Computed values

r2SCAN+rVV10 predicts that triclinic Sb2CNS3F11 (P-1) has a distance to the convex hull of 83 meV atom⁻¹, a cohesive energy per atom of 3.81 eV atom⁻¹, a density of 3.30 g cm⁻³ and a formation enthalpy with spin-orbit coupling of -1.741 eV atom⁻¹. HSE06 with spin-orbit coupling gives Sr2ZnGe2O7 (P-421m) a difference between the direct and fundamental band gaps (HSE06+SOC) of 0.00 eV and a HSE06 band gap reduction due to spin-orbit coupling of 0.01 eV. DFT (r2SCAN) gives geikielite (MgTiO3) (R-3) a heat capacity per unit mass at 300 K of 0.770 J/g·K. r2SCAN+rVV10 predicts that triclinic barium hexafluorophosphate (Ba(PF6)2) (P1) has a hole mass 7° off the ab-plane normal of 20 mₑ. DFT (r2SCAN) gives rhombohedral YZn9In2 (R-3m) (remark: elastically unstable) a density of 7.36 g cm⁻³. HSE03 predicts that a hafnium atom occupying a niobium lattice site (HfNb) in tetragonal NbCoAl (I4mm) (1 in 9) has an average DOS within approximately ±0.4 eV of the Fermi level of 0.372 states/eV per atom, a spin polarisation near the Fermi level of -11.05 %, a total spin moment per cell of 15.06 Bohr magnetons and a highest spin magnetic moment among all atomic sites of 1.738 Bohr magnetons. r2SCAN+rVV10 gives monoclinic MgGa2Te2Se2 (C2) a distance to the convex hull of 36 meV atom⁻¹, a cohesive energy per atom of 3.35 eV atom⁻¹, a density of 4.80 g cm⁻³ and a formation enthalpy with spin-orbit coupling of -0.731 eV atom⁻¹. hybrid DFT (HSE06) gives cubic Pb3P4 (P-43m) a calculated lowest direct band-gap energy E_dir of 0.506 eV. DFT (r2SCAN) predicts that tetragonal Ti2InGa (P4/mmm) has a minimum Ti–Ga interatomic distance of 2.76 angstrom and a smallest indium–indium separation d_min of 2.90 angstrom. PET-OMAD-S (machine-learned potential) predicts that cubic CsRbTe (F-43m) has a Hill shear modulus of 4.58 GPa, a Young's modulus (Voigt–Reuss–Hill average) of 12.14 GPa, an elastic stiffness c11 of 18.80 GPa, an elastic stiffness c12 of 7.95 GPa, an elastic stiffness c44 of 4.09 GPa and a Hill-averaged Poisson ratio of 0.325. DFT (r2SCAN) gives rhombohedral CaNi5In (R-3m) a smallest nickel–nickel separation d_min of 2.40 angstrom, a minimum Ni–In interatomic distance of 2.61 angstrom and a minimum Ca–Ni interatomic distance of 2.79 angstrom. DFT (r2SCAN) gives the (010) surface of Zr4N (Cmce) a r2SCAN molecular adsorption energy of H2 of -0.29 eV.